Simulation summary

- Ca₂Sb₂O₆(O₂) (P-1): r2SCAN with spin–orbit coupling Eg (r2SCAN+SOC) 3.31 eV